HSE06 run on quadruple perovskite BiCu3Cr4O12 (space group #204) finished: calculated electronic band gap = 1.6 eV
r2SCAN run on Ca3Fe4Sn13 (space group #223) finished: calculated electronic band gap = 0.0 eV